compound	symmetry	system	functional	remark	result
In4GeSb2Te	I-42m	free carriers (electrons)	r²SCAN + SOC	The undoped crystal's own electrons and holes change the coefficient by 10 μV/K or more up to 10¹⁸ per cm³ at 600 K and up to 10¹⁹ at 900 K, and the second set's often at heavier doping and lower temperature too. Those values hang on the gap, and on giving electrons and holes the same relaxation time. r2SCAN usually makes a gap too narrow. HSE06 gives these bands a gap of 0.22 eV	Seebeck coefficient at 600 K and a carrier concentration of 1e+18 cm⁻³ -86 uV/K; Seebeck coefficient at 600 K and a carrier concentration of 1e+19 cm⁻³ -74 uV/K
Ba2ScAlSe5 (barium scandium aluminum selenide)	Cmc21	-	r²SCAN+rVV10	-	hull distance 9 meV atom⁻¹; cohesive energy of the solid 4.83 eV per atom; ρ 4.90 g cm⁻³
Nb3B4	Immm	-	r²SCAN	-	EPC constant λ 0.35; share of the total EPC constant due to the three lowest-frequency phonon branches 25 %; superconducting transition temperature 0.21 K; T_c^aniso 0.26 K; critical temperature T_c estimated with McMillan's equation 0.24 K; superconducting transition temperature from the Allen–Dynes formula 0.24 K
AlB2-type TiB2	P6/mmm	dilute Mg(Ti) center	r²SCAN	-	solution energy E_sol at solute saturation 0.37 eV; solute misfit volume 1.9 Å³ per solute atom
Tl3TbBi2S6	C2/m	-	HSE06	4f levels left out	calculated E_gap 1.51 eV
intermetallic Nb2Co2AlBi	I-42d	absolute temperature 300 K	r²SCAN	-	lattice component of thermal conductivity (κ_l) 12 W m-1 K-1; κ_lat without phonon-isotope scattering 12 W m-1 K-1; lattice thermal conductivity at a crystallite size of 100 nm 6.4 W m-1 K-1; lattice thermal diffusivity 5.3 mm²/s; C_V per unit volume 2.21 MJ/(m³ K); mode-heat-capacity-weighted average anharmonic linewidth as a percentage of frequency 0.59
La2RhIr3Si4	P-4m2	-	r²SCAN	-	shortest Ir–Si bond length 2.45 angstrom; shortest Rh–Si bond length 2.45 angstrom; shortest La–Ir bond length 3.20 angstrom
C12H12Cl2N4O4Pd	Cc	-	r²SCAN+rVV10	-	shortest N–H bond length 1.02 angstrom; shortest C–H bond length 1.08 angstrom; shortest O–N bond length 1.23 angstrom; first-neighbor distance r(C–C) 1.38 angstrom; shortest Pd–N bond length 2.07 angstrom; shortest H–Cl bond length 2.20 angstrom
CoRh2F11 (cobalt rhodium fluoride)	Iba2	-	HSE06	-	calculated band gap in one spin channel 3.83 eV
Pd6MnNiS8 (palladium manganese nickel sulfide)	P2/m	+1% uniaxial deformation along [100], cell otherwise fixed	PBEsol+DMFT	-	max. long-lived d moment (PM state) 4.130 μB; maximum instantaneous local moment of a d shell 4.222 μB
intermetallic ScRhGa5	P4/mmm	-	r²SCAN	-	real part of the dielectric constant at a wavelength of 633 nm 1.2; optical dielectric constant (imaginary part, 633 nm) 24
Sc3CSbN	P-3m1	-	r²SCAN	-	EFG V_zz (C) 0.86 ×10²¹ V/m²; asymmetry parameter of the electric field gradient at C 0.00; EFG V_zz (Sb) -36.8 ×10²¹ V/m²; asymmetry parameter of the electric field gradient at Sb 0.00; unsigned quadrupole coupling constant (QCC) of Sb 483 MHz; highest-frequency Sb NQR line 145 MHz
C8H21Cl2NOPdS2	P-1	-	r²SCAN+rVV10	-	hull distance 93 meV atom⁻¹; cohesive energy of the solid 3.97 eV per atom; ρ 1.83 g cm⁻³
FeRh4Zn2Ge (iron rhodium zinc germanide)	P4/mmm	-	r²SCAN	-	saturation magnetisation μ_0M_s 0.50 T; spin polarization at the Fermi level -11 %
Ba2MnScO6	Fm-3m	-	r²SCAN+U	-	highest-frequency O NQR line 0.829 MHz
Y2O4	C2/m	-	Boltzmann equation in the hybrid HSE06	-	relative coherence contribution to the lattice thermal conductivity at 300 K (BTE, HSE06) 1.16 %; κ_L anisotropy (max/min) at 300 K from the HSE06 phonon BTE 1.18; smallest principal value of the HSE06 BTE lattice thermal conductivity tensor at 300 K 15.11 W m-1 K-1; average phonon broadening relative to mode frequency at 300 K from the BTE with the HSE06 hybrid functional 1.23 %; directionally averaged HSE06 κ_L at 300 K 16.9 W m-1 K-1